DFT results

crystal; symmetry; functional; cell volume (20 atoms) [Å³]; volume per atom [Å³]
Cd3HgZnS5; Cm; MACE-MPA-0 (machine-learned potential); 502.4; 25.12